## EuC2O2N2 (R3c, No. 161), 151Eu Mössbauer parameters
r2SCAN results
Eu isomer shift relative to EuF3: -13.0 mm/s
Mössbauer quadrupole coupling of europium: -21.04 mm/s
main component V_zz of the EFG tensor at Eu: -16.7 ×10²¹ V/m²
asymmetry parameter η of the Eu EFG tensor: 0.51

## CuEuAs (P6_3/mmc, No. 194), 151Eu Mössbauer parameters
r2SCAN results
Eu isomer shift relative to EuF3: -9.7 mm/s
Mössbauer quadrupole coupling of europium: -3.59 mm/s
main component V_zz of the EFG tensor at Eu: -2.86 ×10²¹ V/m²
asymmetry parameter η of the Eu EFG tensor: 0.00